DFT results

Q: What does r²SCAN+rVV10 give for OSc6 in #162 ((0001)-plane biaxial strain: -2.4%)?
A: The calculated bandgap energy is 0.00 eV.

Q: What does HSE give for the neutral S vacancy (VS) in ordered PbS0.25Se0.75 in #11 (cell size N_atoms = 32)?
A: The calculated maximum gap around the Fermi energy is 0.213 eV and the calculated energy gap between occupied and unoccupied states is 0.213 eV.